DFT results

Q: What does r2SCAN+rVV10+SOC give for CuHfGe (P-6m2)?
A: The density of states within about 0.2 eV of the Fermi level is 0.397 states/eV per atom.

Q: What does r2SCAN+rVV10 give for Ta2AlC (0001) on top of YNbO4 (010) (remark: this method failed a lab check: work of separation)?
A: The work of separation is 1.92 J/m².

Task: estimate the r2SCAN+rVV10 shifted to the HSE06 gap result for Ra2AsI (R-3m).
Answer: refractive index at 589 nm (across c) 2.74 and refractive index at 589 nm (along c) 2.66

Q: What does hybrid DFT (HSE06) give for Al2Ta2Hf(100) surface (P4/mbm) (10.7 Å slab)?
A: The theoretical band gap is 0.00 eV.